| Crystal | Space group | System | Functional | Remark | Result |
|---|---|---|---|---|---|
| CuAu<sub>3</sub>(100)/cubic boron nitride (100) interface | - | - | r2SCAN+rVV10 with HSE06 band edges | this method failed a lab check: a barrier's change between two metals on one substrate | electron barrier 3.89 eV; hole barrier 1.90 eV |
| MgNiF4 | Cmmm | - | HSE | - | sizes of the largest moments within atomic spheres (Ni) 1.77 μB |
| V3Sn | P4/mmm | As substituting for Sn, 1 in 8 | HSE | - | substitution energy -1.39 eV |
| SrNi<sub>2</sub>Si<sub>2</sub> | I4/mmm | -3.6% (001) biaxial strain, out-of-plane dimension fixed | HSE | - | density of states within about 0.2 eV of the Fermi level 0.455 states/eV per atom; energy relative to the unstrained cell 28.71 meV/atom; mean in-plane stress, positive in tension -7.141 GPa |
| Cd<sub>2</sub>HgSe<sub>3</sub> | Cc | (001)-plane biaxial strain: +1.5% | GGA-PBEsol | - | lowest optical phonon at the zone centre (negative if imaginary) 25.73 cm⁻¹ |
| TiN | - | absolute temperature 600 K | r²SCAN | - | frequency below which heat is carried (50%) 165 cm-1; frequency below which heat is carried (90%) 215 cm-1 |
| C30H28O4S4 | P-1 | - | HSE | - | computed band gap 3.91 eV |
| Li4Cl3Br | Pm-3m | - | r²SCAN | - | mean electronic relative permittivity 2.919; long-wavelength refractive index (mean over directions) 1.708; birefringence (extraordinary less ordinary index) 0.000 |
| YHgTl | P-3m1 | - | r²SCAN | - | states at Fermi level with spin-orbit coupling 0.18 per eV per atom |
| YNb<sub>2</sub>Ru<sub>5</sub>B<sub>2</sub> | Cmmm | - | r²SCAN | - | absorption of a small sphere in water (400 to 700 nm) 7.0 μm²/μm³; absorption of a small sphere in water (700 to 1350 nm) 2.5 μm²/μm³ |
| BaWTeO<sub>5</sub>F<sub>2</sub> | P2<sub>1</sub>/c | S dopant on a F site (S<sub>F</sub>), Wyckoff position 4e at (0.0, 0.67, 0.97) | r2SCAN with HSE06 band edges | further charges may be stable | zero phonon line (electron capture at charge 0) 2.32 eV; relaxation energy (electron capture at charge 0) 0.97 eV; mean phonon energy (electron capture at charge 0) 54 meV; lower bound on the Huang Rhys factor (electron capture at charge 0) 17.8; classical barrier to nonradiative capture (electron capture at charge 0) 0.48 eV; emission peak if radiative (electron capture at charge 0) 1.36 eV |
| Sc6WO12 | R-3 | +3.6% shear strain between [1-100] and [0001] | r²SCAN | - | lowest optical phonon at the zone centre (negative if imaginary) 128.6 cm⁻¹ |
| NaSc(BH4)4 | Cmcm | - | r²SCAN | - | field gradient Vzz (Na) -0.82 ×10²¹ V/m²; field gradient's asymmetry (Na) 0.50; quadrupole coupling size (Na) 2.07 MHz; highest NQR line (Na) 1.08 MHz; field gradient Vzz (Sc) 0.43 ×10²¹ V/m²; field gradient's asymmetry (Sc) 0.03 |
| RbTl<sub>2</sub>BrF<sub>2</sub> | P2<sub>1</sub>/m | - | r2SCAN+rVV10 shifted to the HSE06 gap | - | refractive index at long wavelengths 1.96; electronic permittivity 3.83; refractive index at 589 nm 2.04; birefringence at long wavelengths 0.095; birefringence at 589 nm 0.116; Abbe number 16 |
| Na<sub>2</sub>TlCeI<sub>6</sub> | R3 | - | r2SCAN+U | - | field gradient Vzz (Tl) 2.54 ×10²¹ V/m²; field gradient's asymmetry (Tl) 0.00 |
| fluorite CaF<sub>2</sub> | - | pair made of a Na dopant on a Ca site and a vacancy on the Ca sublattice (Na<sub>Ca</sub>–V<sub>Ca</sub>) | r²SCAN | the host may rearrange around Na_Ca–v_Ca(0); the host may rearrange around Na_Ca–v_Ca(-1) | transition level above valence band (0/-1) 0.46 eV |
| SrLaGaS4 | P21/m | - | r2SCAN+rVV10 | - | mean Bader charge (Sr) 1.58 e; mean Bader charge (La) 1.94 e; mean Bader charge (Ga) 1.26 e; mean Bader charge (S) -1.20 e |
| copper(100)–ML α-In<sub>2</sub>Se<sub>3</sub> (octahedral indium down) interface | - | - | r2SCAN+rVV10 with HSE06 band edges | the sheet didn't stay whole; this method failed a lab check: a barrier's change between two contacts, against spectra | electron barrier -0.456 eV; hole barrier 1.994 eV |
| RbPrSe<sub>4</sub> | P4/nbm | - | r2SCAN+rVV10 | 4f levels left out | energy above hull 0.0 meV/atom; density 5.12 g/cm³ |
| chromia(0001)/hexagonal cadmium sulfide (0001)A | - | - | r2SCAN+rVV10 | - | work of separation 0.85 J/m²; shortest distance across 2.35 Å; interface dipole -0.84 eV |
| Sr<sub>2</sub>OsO<sub>5</sub> | Pnma | - | r²SCAN | - | energy above hull 18 meV/atom; cohesive energy 5.50 eV/atom; density 6.84 g/cm³; formation energy with spin-orbit coupling -2.268 eV/atom |
| CsCeCo<sub>2</sub>Br<sub>8</sub> | R-3 | - | r2SCAN+U+rVV10 shifted to the HSE06 gap | - | onset of direct absorption at 1 per μm 4.71 eV; computed onset above band gap 1.13 eV; onset of direct absorption at 10 per μm 5.37 eV; direct absorption at 589 nm 0.00 per μm; efficiency of an ideal solar cell 0.5 μm thick by direct absorption 0.0 % |
| orthorhombic LaGaO3 | Pnma | Cl on O's site, site 4c at -0.01 0.25 0.93, in the growth that favours it most | r2SCAN with HSE06 band edges | further charges may be stable | formation energy with Fermi level at valence band top (charge +1) -0.10 eV |
| Ge<sub>3</sub>SiO<sub>8</sub> | C2 | neutral O self-interstitial (O<sub>i</sub>), periodic cell with 24 atoms | r²SCAN | - | largest shift of a host atom 0.666 Å |
| wurtsalt ZnZrN<sub>2</sub> | - | H interstitial (H<sub>i</sub>), at the chemical potential limit most favorable to the defect | r2SCAN with HSE06 band edges | - | formation energy with Fermi level in mid gap 0.87 eV |
| C12H12N4 | C2/c | - | HSE | - | computed least direct gap 1.88 eV; computed band gap with spin-orbit coupling 1.88 eV |
| MgHgZn<sub>2</sub>O<sub>4</sub> | Pmm2 | - | GGA-PBEsol | - | shear modulus (Hill average) 28.22 GPa; Young's modulus (Hill average) 78.66 GPa; Poisson's ratio (Hill average) 0.394; longitudinal speed of sound in a polycrystal 4.894 km/s; transverse speed of sound in a polycrystal 2.050 km/s; elastic Debye temperature 293.8 K |
| TaSi<sub>4</sub>C<sub>3</sub>Ge<sub>2</sub> | Cm | - | GGA-PBEsol | - | volume 14.0 Å³/atom |
| FeGa<sub>6</sub>Ge<sub>2</sub> | P-62m | - | r2SCAN+DMFT at 600 K with a fixed double counting | - | magnetic ions' share of the states at the poorer edge of the gap by DMFT, taken as 0 if there is no gap or a wide band sets it 0.00 %; mean lasting moment of the Fe atoms by DMFT 0.47 μB |
| W<sub>2</sub>GaC | R-3m | - | GGA-PBEsol | - | lowest optical phonon at the zone centre (negative if imaginary) 72.65 cm⁻¹ |
| melt-quenched amorphous Si<sub>3</sub>N<sub>4</sub> | - | Cu dopant on a Si site (Cu<sub>Si</sub>), mean across sites | HSE | this method missed its lab check in oxides; a learned potential made the glass; only 1 of 6 sites gave a value | vertical level above valence band (charge -1 to 0) 0.39 eV; vertical level below conduction band (charge -1 to 0) 3.75 eV |
| Rb2Cd2H4ClF | I4/mmm | - | rVV10 | without LO-TO splitting | highest zone-center phonon frequency 1046 cm-1 |